Compound  Case  Method  Binding energy from the Fermi level [eV]
WC-type MoP  P 2p3/2 XPS peak  HSE06  129.37